Computed values

KHf2SbS6 in P-31m, No. 162, temperature: 600, bands: hse06, doping: 21 | Boltzmann transport with scattering in proportion to the density of states (r2SCAN's bands fitted to HSE06's, with spin-orbit coupling) | Seebeck coefficient with 10²¹ electrons per cm³ at 600 K, with scattering in proportion to the density of states -116 μV/K | Seebeck coefficient with 10²¹ holes per cm³ at 600 K, with scattering in proportion to the density of states 141 μV/K